Calculated properties

Calculations on FeLi4Sb2 in P4222 with r2SCAN meta-GGA yield a unit cell volume (14 atoms) of 256.8 Å³. With WC, we obtain for YLaCu in Cmcm a unit cell volume (12 atoms) of 310.8 Å³ and a volume per atom of 25.90 Å³. Calculations on GaHNaP in Cmc21 with r2SCAN meta-GGA yield a unit cell volume (Z = 4) of 272.3 Å³. Calculations on CGe3Si6 in Cm with GFN1-xTB (tight binding) yield a unit cell volume (Z = 2) of 409.5 Å³. With PET-OMat-S (machine-learned potential), we obtain for Co2FeMnNi2Pt2 in P4/mmm a unit cell volume of 199.9 Å³ and a number of formula units Z of 2. With r2SCAN meta-GGA, we obtain for Fe3GeMn2 in P4332 a unit cell volume of 325.4 Å³ and a number of formula units Z of 4. With r²SCAN+U, we obtain for Li4Ni3Mn(PO4)4 in Pm a unit cell volume of 281.4 Å³, a number of formula units Z of 1 and a volume per atom of 10.05 Å³. With DFT (PBEsol), we obtain for KLi2Sb in Pmmn a unit cell volume (Z = 2) of 214.7 Å³. With r2SCAN meta-GGA, we obtain for Cd2SeTe in P-4m2 a unit cell volume of 127.8 Å³ and a number of formula units Z of 1. With r2SCAN meta-GGA, we obtain for Ag2BGaS3Se in P1 a unit cell volume of 155.7 Å³ and a number of atoms in the cell of 8. With r2SCAN meta-GGA, we obtain for Fe3Zn in P2/m a unit cell volume (Z = 1) of 48.40 Å³. Calculations on AuMnS2 in R-3m with DFT-LDA yield a unit cell volume (hexagonal axes, 12 atoms) of 190.9 Å³. With r2SCAN meta-GGA, we obtain for MgSb2Zn in Pca21 a unit cell volume (16 atoms) of 422.1 Å³. Calculations on Co2HfNi2Si4Zr in C2/m with r2SCAN meta-GGA yield a unit cell volume of 265.8 Å³, a number of formula units Z of 2 and a volume per atom of 13.29 Å³. With r²SCAN+U, we obtain for Fe2Nb2O7 in C2/m a unit cell volume (22 atoms) of 304.5 Å³. With r2SCAN meta-GGA, we obtain for SrMn2SbAs in I4mm a unit cell volume (10 atoms) of 240.9 Å³ and a volume per atom of 24.09 Å³. Calculations on CoIrNi2 in P4/mmm with r2SCAN meta-GGA yield a unit cell volume of 47.25 Å³ and a number of atoms in the cell of 4. Calculations on O7Sc2SiTi in Cm with SevenNet-0 (machine-learned potential) yield a unit cell volume of 277.5 Å³, a number of formula units Z of 2 and a volume per atom of 12.61 Å³. Calculations on Bi2CaS4 in R-3m with PBEsol+D3 yield a unit cell volume (hexagonal axes, 21 atoms) of 508.3 Å³. With r2SCAN meta-GGA, we obtain for MnO4Si in I41md a unit cell volume (24 atoms) of 203.5 Å³ and a volume per atom of 8.480 Å³. With r2SCAN meta-GGA, we obtain for InAl(BO3)2 in C2 a unit cell volume of 381.2 Å³ and a number of atoms in the cell of 40. Calculations on NbO3Rb in R3m with HSE06 hybrid DFT yield a unit cell volume (hexagonal axes, Z = 3) of 205.6 Å³. Calculations on O6Pb2SbY in R3 with r2SCAN meta-GGA yield a unit cell volume (hexagonal axes, Z = 3) of 437.4 Å³ and a volume per atom of 14.58 Å³. With DFT (PBEsol), we obtain for BiCuS2 in R-3m a unit cell volume (hexagonal axes) of 228.7 Å³ and a number of atoms in the cell of 12.